ZnIrF6 in R-3 was studied in r2SCAN (remark: the magnetic order is undecided), where its magnetic moment equals 1.00 μB per formula unit.